First-principles data

* Ta4GaC2As (P-6m2): r²SCAN cell volume 113.7 Å³, number of formula units Z 1
* Cs6BaBi4Zr4O18 (P2/m): r²SCAN volume of the unit cell (Z = 1) 667.9 Å³
* BGa3Al4N8 (P3m1): PBEsol cell volume V 164.4 Å³, number of atoms in the cell 16
* Ba2UPbO6 (Fm-3m): MACE-MPA-0+D3(BJ) (machine-learned potential) unit cell volume (Z = 4) 737.3 Å³, volume per atom 18.43 Å³
* Mo6RuAl (Pm-3): PBEsol unit cell volume 119.7 Å³, number of atoms in the cell 8
* Ti2Fe2Rh2AlGa (P-4m2): r²SCAN unit-cell volume 104.2 Å³, number of atoms in the cell 8
* Gd2W4O15 (P2_1/c): r²SCAN+U cell volume 686.3 Å³, number of atoms in the cell 42
* BaMg2Ga6 (Immm): r²SCAN cell volume V (18 atoms) 396.1 Å³, volume per atom 22.01 Å³